Simulation summary

Within r2SCAN+rVV10, CsBaP [Pbcn] is found to have a density of 4.39 g/cm³, an energy above competing phases of 17 meV/atom and a cohesive energy of 3.09 eV/atom.